DFT results

CuBS₂ (#33); r2SCAN+rVV10; magnetization M: 0.00 Bohr magnetons per atom